Computed values

Compound  Symmetry  Case  Functional  Remark  Result
2H beta-GaSe  -  N-on-Se substitution (NSe), growth conditions most conducive to defect formation  r²SCAN+rVV10 with HSE06 band edges  -  defect formation energy at the valence band maximum (q = +1) 2.97 eV; defect formation energy at the valence band maximum (q = 0) 2.21 eV; defect formation energy at the valence band maximum (q = -1) 2.43 eV
chalcopyrite ZnSiAs2  I-42d  -  r2SCAN meta-GGA  signs depend on the cell's orientation  piezoelectric matrix element e14 (stress-charge form) -0.06 C/m²; piezoelectric matrix element e36 (stress-charge form) -0.16 C/m²
Au(100) on a PdS(001) substrate  -  -  r²SCAN+rVV10  this method failed a lab check: work of separation  work of separation (WoS) 1.59 J m⁻²
Y4SnCBi  Cmcm  -  r2SCAN meta-GGA  -  elastic stiffness C11 134 GPa; elastic stiffness C12 30.4 GPa; elastic stiffness C13 41.1 GPa; elastic stiffness C22 150 GPa; elastic stiffness C23 30.9 GPa; elastic stiffness C33 134 GPa